Calculated properties

linear response in r2SCAN run on CuBe4 (I4/m), spin-orbit: if heavy finished: electron-phonon coupling λ = 0.44
linear response in r2SCAN run on Sc₃ZrC₃O (Pm-3m, #221), spin-orbit: if heavy finished: electron-phonon coupling λ = 0.46